DFT results

Formula; Symmetry; Method; Result
tetragonal CuGe2LaNi; P4/nmm, #129; PBEsol; unit cell volume (Z = 2) 170.6 Å³
trigonal N3TiZr2; P-3m1, #164; r2SCAN; "volume of the unit cell 67.29 Å³; number of atoms in the cell 6"
InGa3AsSb3; Pmm2; PET-OMAD-S (machine-learned potential); "unit-cell volume 227.3 Å³; number of atoms in the cell 8"
MgSeO4; Cmcm; r2SCAN; unit cell volume (Z = 4) 290.2 Å³
hexagonal Ge2N2Ti3; P63/mmc, #194; r2SCAN; "cell volume (14 atoms) 176.3 Å³; volume per atom 12.59 Å³"
trigonal AgCl4Sb; P3m1, #156; PBE+D3(BJ); "conventional cell volume 160.3 Å³; number of formula units Z 1; volume per atom 26.71 Å³"
rhombohedral Al2Te6Zn3; R3, #146; r2SCAN+rVV10; unit-cell volume (hexagonal axes, 33 atoms) 982.7 Å³
Zr4Al2S; C2/m; r2SCAN; unit cell volume (14 atoms) 280.4 Å³
hexagonal As2FMg2Mo; P-6m2, #187; PBE; unit cell volume (Z = 1) 114.0 Å³
hexagonal AlHfNi2; P63/mmc, #194; r2SCAN; "cell volume 113.6 Å³; number of formula units Z 2"
orthorhombic GeTe4Zr; Cmc21, #36; r2SCAN; "unit cell volume 753.2 Å³; number of formula units Z 4"
AgAuZn3; Pnma; r2SCAN; "volume of the conventional unit cell (Z = 4) 314.6 Å³; volume per atom 15.73 Å³"
rhombohedral AgAu3Bi4O8; R-3m, #166; HSE06; "unit cell volume (hexagonal axes) 882.3 Å³; number of atoms in the cell 48"
cubic GaMgSc; F-43m, #216; r2SCAN; volume of the conventional unit cell (Z = 4) 267.6 Å³
Pt8Te; I4/mmm; r2SCAN; cell volume V (Z = 2) 287.6 Å³
BaBiSnF7; P212121; r2SCAN; "unit cell volume 663.2 Å³; number of atoms in the cell 40; volume per atom 16.58 Å³"
Rb2PdTeSe; Imm2; r2SCAN; "volume of the unit cell 326.4 Å³; number of formula units Z 2"
cubic HPr4; Pm-3m, #221; r2SCAN; "volume of the conventional unit cell 144.2 Å³; number of atoms in the cell 5; volume per atom 28.85 Å³"
NbSiC; P4/nmm; PBEsol; "volume of the unit cell 70.39 Å³; number of formula units Z 2; volume per atom 11.73 Å³"
D024 TiPd3; P63/mmc; vdW-DF3-opt2; "volume of the unit cell 236.0 Å³; number of formula units Z 4"
orthorhombic CuIrS2; Pnma, #62; r2SCAN; "unit cell volume (16 atoms) 257.4 Å³; volume per atom 16.09 Å³"
monoclinic CaCeI6; C2/c, #15; r2SCAN+rVV10; "volume of the conventional unit cell 1389 Å³; number of formula units Z 4"
trigonal As2CsKZn2; P-3m1, #164; PET-OMat-S (machine-learned potential); unit cell volume (6 atoms) 177.9 Å³
trigonal ordered Mg0.5Hg0.5Se; P3m1, #156; PBE; cell volume V (4 atoms) 115.3 Å³
wurtzite HgS; P63mc, #186; CHGNet 0.3.0 (machine-learned potential); "cell volume 108.0 Å³; number of atoms in the cell 4"
Na3Ag2AuC6; C2/m; PBEsol; "volume of the conventional unit cell 433.3 Å³; number of formula units Z 2"
cubic Cr5Mn3; Im-3m, #229; PBEsol; "volume of the unit cell 173.6 Å³; number of atoms in the cell 16"
orthorhombic Co4NiRu3; C222, #21; PET-OMat-S (machine-learned potential); cell volume V (16 atoms) 190.3 Å³
rhombohedral Ag4KO10Y5; R-3m, #166; r2SCAN; "volume of the unit cell (hexagonal axes) 984.0 Å³; number of atoms in the cell 60"
orthorhombic NbRe2Te8W; Imm2, #44; r2SCAN+rVV10; "volume of the conventional unit cell 626.0 Å³; number of formula units Z 2"
tetragonal GaZn7; I4/mmm, #139; r2SCAN; "unit cell volume 235.2 Å³; number of formula units Z 2"
orthorhombic AuCaIn2; Cmcm, #63; PBE; "volume of the unit cell 390.6 Å³; number of atoms in the cell 16"